AuAgK$_2$O$_2$ (#12) / r2SCAN+D3(BJ) / conduction-band effective mass: 0.91 mₑ
urea phase IV (CH$_4$N$_2$O), at a pressure of 2 GPa / rVV10 / conduction-band effective mass: 1.78 mₑ
YCd$_2$AsO$_6$ (#146) / vdW-DF-cx / conduction-band effective mass: 0.27 mₑ
In2VBr5 (Fmm2) / r2SCAN+U+rVV10 / conduction-band effective mass: 34.00 mₑ